Computed values

FeMg₂Na₃O₆ (C2/m) by r2SCAN+U -> cell volume V (24 atoms) 246.2 Å³
Au₂IrZn₆ (C2/m) by r²SCAN -> cell volume 262.5 Å³, number of atoms in the cell 18
GaInTe₂ (R3m) by PBE+D3(BJ) -> conventional cell volume (hexagonal axes) 389.6 Å³, number of formula units Z 3
O₉V₇ (R3c) by r2SCAN+U -> volume of the conventional unit cell (hexagonal axes, 96 atoms) 985.9 Å³
C₂H₆IAs (Pbca) by rVV10 -> unit cell volume 1101 Å³, number of formula units Z 8, volume per atom 13.76 Å³
gadolinium orthoferrite (GdFeO₃) (Pnma) by r2SCANh -> unit cell volume (20 atoms) 228.6 Å³
LuN₁₁Si₆Sm₂ (P4bm) by r²SCAN -> conventional cell volume (40 atoms) 476.8 Å³, volume per atom 11.92 Å³
GeTaY (P4/nmm) by PBEsol -> volume of the unit cell 123.0 Å³, number of atoms in the cell 6, volume per atom 20.51 Å³
BiLa₃S₂ (P3̄m1) by r2SCAN+rVV10 -> unit cell volume (6 atoms) 171.8 Å³
HfO₈SiSn₂ (Imm2) by PET-MAD-S 1.6 (machine-learned potential) -> volume of the conventional unit cell (Z = 2) 265.8 Å³
Al₂GaIn₃N₅P (Cm) by r²SCAN -> cell volume V 347.1 Å³, number of atoms in the cell 24
BaLaKS3 (Cmcm) by MACE-MPA-0 (machine-learned potential) (remark: doubtful: the cell's symmetry or starting geometry may have kept it from a lower structure) -> volume of the unit cell 1281 Å³, number of atoms in the cell 24, volume per atom 53.36 Å³